Simulation summary

r²SCAN gives FeZr4Se8 (space group C2/m) an iron 3d density of states at the Fermi energy per eV per iron atom of 0.54, a zirconium 4d density of states at the Fermi energy per eV per zirconium atom of 0.67 and a selenium 4p density of states at the Fermi energy per eV per selenium atom of 0.083.
r²SCAN gives Pt2B (space group Pnma) a platinum 5d density of states at the Fermi energy per eV per platinum atom of 0.29 and a boron 2p density of states at the Fermi energy per eV per boron atom of 0.15.
r²SCAN gives Ca3AgGa2 (space group P4/mmm) a calcium 3d density of states at the Fermi energy per eV per calcium atom of 0.38, a silver 4d density of states at the Fermi energy per eV per silver atom of 0.026, a gallium 4s density of states at the Fermi energy per eV per gallium atom of 0.036 and a gallium 4p density of states at the Fermi energy per eV per gallium atom of 0.53.
r²SCAN+rVV10 predicts that Y2SnP (space group R-3m) has an yttrium 4d density of states at the Fermi energy per eV per yttrium atom of 0.40, a tin 5s density of states at the Fermi energy per eV per tin atom of 0.007, a tin 5p density of states at the Fermi energy per eV per tin atom of 0.37 and a phosphorus 3p density of states at the Fermi energy per eV per phosphorus atom of 0.023.
r²SCAN gives CaAu6Zn4 (space group P-6m2) a calcium 3d density of states at the Fermi energy per eV per calcium atom of 0.58, a gold 5d density of states at the Fermi energy per eV per gold atom of 0.076 and a zinc 3d density of states at the Fermi energy per eV per zinc atom of 0.007.
r²SCAN gives TaV5Ru6 (space group Cmmm) a tantalum 5d density of states at the Fermi energy per eV per tantalum atom of 0.50, a vanadium 3d density of states at the Fermi energy per eV per vanadium atom of 1.49 and a ruthenium 4d density of states at the Fermi energy per eV per ruthenium atom of 0.63.
r²SCAN gives Y3Au2Cd3 (space group P-62m) an yttrium 4d density of states at the Fermi energy per eV per yttrium atom of 1.13, a gold 5d density of states at the Fermi energy per eV per gold atom of 0.065 and a cadmium 4d density of states at the Fermi energy per eV per cadmium atom of 0.010.
r²SCAN predicts that Y4NiRu2 (space group R-3m) has an yttrium 4d density of states at the Fermi energy per eV per yttrium atom of 0.46, a nickel 3d density of states at the Fermi energy per eV per nickel atom of 0.31 and a ruthenium 4d density of states at the Fermi energy per eV per ruthenium atom of 0.27.
r²SCAN predicts that CoIr (space group I41/amd) has a cobalt 3d density of states at the Fermi energy per eV per cobalt atom of 1.05 and an iridium 5d density of states at the Fermi energy per eV per iridium atom of 0.74.
r²SCAN predicts that Hf4SnC2Sb (space group P-6m2) has a hafnium 5d density of states at the Fermi energy per eV per hafnium atom of 0.54, a tin 5s density of states at the Fermi energy per eV per tin atom of 0.040, a tin 5p density of states at the Fermi energy per eV per tin atom of 0.29, a carbon 2p density of states at the Fermi energy per eV per carbon atom of 0.088, an antimony 5s density of states at the Fermi energy per eV per antimony atom of 0.029 and an antimony 5p density of states at the Fermi energy per eV per antimony atom of 0.72.
r²SCAN predicts that Mg3In6Ga2 (space group I4/mmm) has an indium 5s density of states at the Fermi energy per eV per indium atom of 0.080, an indium 5p density of states at the Fermi energy per eV per indium atom of 0.29, a gallium 4s density of states at the Fermi energy per eV per gallium atom of 0.053 and a gallium 4p density of states at the Fermi energy per eV per gallium atom of 0.36.
r²SCAN gives TiVW2 (space group F-43m) a titanium 3d density of states at the Fermi energy per eV per titanium atom of 0.78, a vanadium 3d density of states at the Fermi energy per eV per vanadium atom of 0.86 and a tungsten 5d density of states at the Fermi energy per eV per tungsten atom of 0.42.
r²SCAN predicts that VCo6Ga5 (space group Cmmm) has a vanadium 3d density of states at the Fermi energy per eV per vanadium atom of 0.83, a cobalt 3d density of states at the Fermi energy per eV per cobalt atom of 0.41, a gallium 4s density of states at the Fermi energy per eV per gallium atom of 0.018 and a gallium 4p density of states at the Fermi energy per eV per gallium atom of 0.12.
r²SCAN predicts that BaPt2Sn2 (space group C2/m) has a barium 5d density of states at the Fermi energy per eV per barium atom of 0.30, a platinum 5d density of states at the Fermi energy per eV per platinum atom of 0.21, a tin 5s density of states at the Fermi energy per eV per tin atom of 0.061 and a tin 5p density of states at the Fermi energy per eV per tin atom of 0.35.
r²SCAN predicts that ScTaAg (space group P4/nmm) has a scandium 3d density of states at the Fermi energy per eV per scandium atom of 0.69, a tantalum 5d density of states at the Fermi energy per eV per tantalum atom of 0.63 and a silver 4d density of states at the Fermi energy per eV per silver atom of 0.025.
r²SCAN predicts that Sc5Sb4S (space group I4/mmm) has a scandium 3d density of states at the Fermi energy per eV per scandium atom of 0.42, an antimony 5s density of states at the Fermi energy per eV per antimony atom of 0.002, an antimony 5p density of states at the Fermi energy per eV per antimony atom of 0.091 and a sulfur 3p density of states at the Fermi energy per eV per sulfur atom of 0.033.